Simulation summary

- Sn2WMoS8 (P3m1, trigonal): rev-vdW-DF2 atomic volume 20.1 Å³ per atom
- Na2TaN2 (R-3m): r²SCAN+rVV10 atomic volume 15.0 Å³ per atom
- Ni3Au4 (I4/mmm, tetragonal), +1.2% uniaxial strain along [100]: PBEsol atomic volume 14.2 Å³ per atom
- Be8CoIrAl2 (P-4m2): r2SCAN atomic volume 9.1 Å³ per atom